HfPd7As2 (I4/mmm) | DFT (r2SCAN) | abs(CQ) for As 24.2 MHz | highest nuclear quadrupole resonance frequency of arsenic 12.1 MHz